Computed values

At the DFT (r2SCAN) level, Hf3Zr3FeSn2 (P-62m) shows a local magnetic moment on Zr of -0.12 μB and a local magnetic moment on Fe of 1.64 μB. According to r2SCAN+U, AlCoCuO4 (P4_122) has a local magnetic moment on Cu of 0.66 μB. According to DFT (r2SCAN), ZnMn3 (P4/mmm) has a local magnetic moment on Zn of -0.08 μB. At the DFT (r2SCAN) level, TiEuN2 (Pmmn) shows a local magnetic moment on Eu of 6.58 μB and a local magnetic moment on Ti of 0.07 μB. At the r2SCAN+rVV10 level, Ta4NiTe4 (Pbam) shows a local magnetic moment on Ni of 0.13 μB. According to DFT (r2SCAN), Pt3Mo (I4/mmm) has a local magnetic moment on Mo of 0.43 μB. According to DFT (r2SCAN), Sn3Ni12Fe (P4/mmm) has a local magnetic moment on Fe of 3.24 μB. At the DFT (r2SCAN) level, YbNi4Tl (F-43m) shows a local magnetic moment on Yb of 0.11 μB and a local magnetic moment on Ni of 0.23 μB. According to DFT (r2SCAN), CoMg2 (I4/mcm) has a local magnetic moment on Mg of -0.05 μB and a local magnetic moment on Co of 1.49 μB. At the r2SCAN+rVV10 level, Rb2CeU2Se6 (C2/m) shows a local magnetic moment on Ce of 1.03 μB and a local magnetic moment on U of 2.35 μB. At the DFT (r2SCAN) level, NaCa2EuF8 (I4/mmm) shows a local magnetic moment on Eu of 5.92 μB. According to r2SCAN+U, CoCs2F6 (Fm-3m) has a local magnetic moment on Co of 0.91 μB. At the r2SCAN+U+rVV10 level, VNa5Cl8 (Cmmm) shows a local magnetic moment on V of 1.77 μB. At the DFT (r2SCAN) level, FeMnB2 (Pmc2_1) shows a local magnetic moment on Mn of 2.45 μB and a local magnetic moment on Fe of 2.05 μB. At the r2SCAN+rVV10 level, Mn2ZnTe4 (Fd-3m) shows a local magnetic moment on Zn of 0.04 μB, a local magnetic moment on Mn of 4.10 μB and a local magnetic moment on Te of -0.10 μB. According to DFT (r2SCAN), CoMn2B2 (P4/mbm) has a local magnetic moment on Mn of 2.78 μB, a local magnetic moment on Co of 1.66 μB and a local magnetic moment on B of -0.14 μB.